DFT results

compound & space group & method & result \\
\hline
hexagonal HoAgSn & P63mc & r2SCAN meta-GGA & unscreened plasma energy of free electrons 1.97 eV; least unscreened plasma energy over polarisations 1.37 eV; lowest plasmon 13.14 eV; sunlight absorbed by an opaque piece 50 %; daylight through a 10 nm film 17 %; width of hyperbolic range 0.01 eV \\
monoclinic Sc2Rh3Ir3B4 & P2/m & r2SCAN meta-GGA & theoretical band gap 0.00 eV \\